Simulation summary

tetragonal Li7O2Cl3 [I4/mmm, No. 139], with the lattice vectors of Li7O2Br3
functional: DFT (LDA)
calculated band gap: 4.2 eV

Ta2Pd9Cu [P4/mmm]
functional: DFT (r2SCAN)
quadrupole coupling size (Cu): 3.24 MHz
highest NQR line (Cu): 1.62 MHz

marcasite-type ruthenium diantimonide [Pnnm, No. 58], tin dopant on an antimony site, at the allowed chemical potentials that minimize its formation energy
functional: r²SCAN with HSE06 band edges
remark: further charges may be stable
formation energy with Fermi level in mid gap: 0.51 eV

monoclinic Rh2Pt2Cu [C2/m, No. 12]
functional: DFT (r2SCAN)
unscreened plasma energy of free electrons: 3.99 eV
least unscreened plasma energy over polarisations: 3.91 eV
plasmonic quality −ε1/ε2 at 633 nm: 0.94
sunlight absorbed by an opaque piece: 22 %
daylight through a 10 nm film: 13 %
width of hyperbolic range: 0.00 eV

hexagonal HfNiP [P-6m2, No. 187]
functional: DFT (r2SCAN)
quadrupole coupling size (Ni): 3.76 MHz
highest NQR line (Ni): 1.88 MHz
field gradient Vzz (P): 0.51 ×10²¹ V/m²
field gradient's asymmetry (P): 0.00

orthorhombic BaAl4S7 [Pmn21, No. 31]
functional: DFT (r2SCAN)
bulk modulus: 35 GPa

rhombohedral K3Tl3SnO8 [R-3m, No. 166]
functional: DFT (r2SCAN)
nearest neighbours (Sn–O): 2.11 Å
nearest neighbours (Tl–O): 2.27 Å
nearest neighbours (K–O): 2.73 Å

HgGeF6 [R-3]
functional: PET-MAD-S 1.6 (machine-learned potential)
elastic constant C44: 17.98 GPa
Poisson's ratio (Hill average): 0.325
longitudinal speed of sound in a polycrystal: 2.684 km/s
transverse speed of sound in a polycrystal: 1.367 km/s
elastic Debye temperature: 192.0 K

hexagonal aluminum monoselenide [P63/mmc, No. 194]
functional: r²SCAN+rVV10
volume: 25 Å³ per atom

tetragonal ordered Hg0.5Cd0.5Te [P-4m2, No. 115], antisite mercury on the cadmium sublattice, at the allowed chemical potentials that minimize its formation energy
functional: r²SCAN+rVV10 with HSE06 band edges
formation energy with Fermi level in mid gap: -0.01 eV

ringwoodite (magnesium orthosilicate)
functional: DFT (r2SCAN)
electron Frohlich coupling: 1.63
electron polaron binding: 160 meV
electron polaron mass: 0.55 m_e
mean longitudinal polar phonon: 96 meV

defect chalcopyrite manganese gallium selenide, -1.2% equibiaxial strain in (001)
functional: B3LYP
lowest optical phonon at the zone centre (negative if imaginary): 76.72 cm⁻¹

CoNi4Zn3 [P4/mmm]
functional: DFT (r2SCAN)
field gradient Vzz (Co): 3.65 ×10²¹ V/m²
field gradient's asymmetry (Co): 0.00
quadrupole coupling size (Co): 37.0 MHz
highest NQR line (Co): 7.93 MHz

trigonal ZnMoF6 [P-31c, No. 163]
functional: r²SCAN+U
hole mass (in the ab plane): 13 m_e
hole mass (along c): 22 m_e

orthorhombic Fe2Pd6Ga [Fmmm, No. 69]
functional: DFT (r2SCAN)
remark: metallic, and in good metals electrons carry most of the heat
bulk over shear modulus: 3.97
longitudinal sound speed: 4.66 km/s
transverse sound speed: 2.02 km/s
mean sound speed: 2.28 km/s
Debye temperature: 279 K
minimum lattice thermal conductivity: 0.82 W/(m K)

orthorhombic HfTaGa [Fmmm, No. 69]
functional: r²SCAN+SOC
formation energy: -0.4 eV per atom